Computed values

At the LDA level, Co3Ni2RuP3 (Amm2, no. 38) shows a cell volume V (Z = 2) of 191.3 Å³.
At the r²SCAN level, La2OsRhSi4 (Pm) shows a cell volume V of 152.7 Å³ and a number of formula units Z of 1.
At the r²SCAN level, VTcB (Cmcm, no. 63) shows a cell volume V (12 atoms) of 129.4 Å³ and a volume per atom of 10.78 Å³.
At the GGA-PBE level, CaLa3Mn3I (R-3m, no. 166) shows a cell volume V (hexagonal axes, Z = 3) of 647.0 Å³.
At the r2SCAN+SOC level, RhIr2Al4 (R-3m, no. 166) shows a cell volume V (hexagonal axes) of 309.6 Å³ and a number of formula units Z of 3.
According to MACE-MPA-0 (machine-learned potential), Rb2KVO8 (I-42m, no. 121) has a cell volume V of 396.8 Å³ and a number of formula units Z of 2.
At the PBE0+SOC level, Ba2SiO4 (Fddd, no. 70) shows a cell volume V (Z = 8) of 978.0 Å³ and a volume per atom of 17.46 Å³.
At the SevenNet-0 (machine-learned potential) level, B1 LaTe shows a cell volume V of 273.3 Å³ and a number of atoms in the cell of 8.
At the GGA-PBEsol level, SrPdFeBi2 (F222, no. 22) shows a cell volume V of 497.5 Å³, a number of formula units Z of 4 and a volume per atom of 24.87 Å³.
According to GGA-PBEsol, Pt2Pd2GeSi3 (Pm, no. 6) has a cell volume V of 120.5 Å³ and a number of formula units Z of 1.
At the LDA level, Pt2Sn5 (R-3m, no. 166) shows a cell volume V (hexagonal axes, Z = 3) of 483.1 Å³.
According to PET-OMAD-S (machine-learned potential), Nb3In (Pm-3n) has a cell volume V (Z = 2) of 145.8 Å³ and a volume per atom of 18.23 Å³.
According to revPBE0+SOC, BeCuGaS3 (Cm, no. 8) has a cell volume V of 210.7 Å³ and a number of atoms in the cell of 12.
At the r²SCAN level, Np2SO (P4/mmm) shows a cell volume V of 75.65 Å³, a number of formula units Z of 1 and a volume per atom of 18.91 Å³.
According to MACE-MPA-0 (machine-learned potential), Mo4C3 (R-3m, no. 166) has a cell volume V (hexagonal axes, Z = 3) of 236.3 Å³.
At the GGA-PBEsol level, Zr2VRu3Si3 (Amm2, no. 38) shows a cell volume V of 266.9 Å³ and a number of atoms in the cell of 18.
According to GGA-PBEsol, ZrNb3C2N2 (Pm, no. 6) has a cell volume V (Z = 1) of 90.67 Å³ and a volume per atom of 11.33 Å³.
At the GGA-PBEsol level, Pd3Te4 (C2/m, no. 12) shows a cell volume V of 317.9 Å³ and a number of formula units Z of 2.
According to r2SCAN+rVV10, Y4GeTe4 (C2/m, no. 12) has a cell volume V (Z = 2) of 560.3 Å³.
According to SevenNet-0 (machine-learned potential), SrNiCuSi (R3m) has a cell volume V (hexagonal axes, Z = 3) of 229.4 Å³ and a volume per atom of 19.12 Å³.
According to GGA-PBEsol, Ta4Fe4BiSb3 (P-43m) has a cell volume V of 207.2 Å³, a number of atoms in the cell of 12 and a volume per atom of 17.26 Å³.
At the r2SCAN+D3 level, C2HN3Cl4 (P1, no. 1) shows a cell volume V (Z = 1) of 195.7 Å³ and a volume per atom of 19.57 Å³.
At the GGA-PBEsol level, WPt2 (Immm) shows a cell volume V (Z = 2) of 89.82 Å³.
At the r²SCAN level, Ni2Al (I4/mcm) shows a cell volume V (12 atoms) of 142.8 Å³.
At the r²SCAN level, LuMn4Al8 (I4/mmm, no. 139) shows a cell volume V of 367.7 Å³ and a number of formula units Z of 2.
At the GGA-PBEsol level, LaLuO3 (Pnma) shows a cell volume V (20 atoms) of 287.4 Å³.
According to r²SCAN, sillenite Bi12GaO20 has a cell volume V (66 atoms) of 1039 Å³.
According to GGA-PBE, CuMnO2 (P4/mmm, no. 123) has a cell volume V (4 atoms) of 42.11 Å³ and a volume per atom of 10.53 Å³.
According to PBE+D3(BJ), B1 ZnO has a cell volume V (8 atoms) of 79.15 Å³.
At the r2SCAN+D3(BJ) level, AsGaSe2Te (R3m, no. 160) shows a cell volume V (hexagonal axes, Z = 3) of 363.6 Å³ and a volume per atom of 24.24 Å³.
At the r²SCAN level, Nb3Co2Mg3 (P-62m, no. 189) shows a cell volume V of 132.0 Å³, a number of formula units Z of 1 and a volume per atom of 16.50 Å³.
At the PET-OMAD-S (machine-learned potential) level, CaAg3Si2 (Cmmm, no. 65) shows a cell volume V of 216.8 Å³, a number of atoms in the cell of 12 and a volume per atom of 18.06 Å³.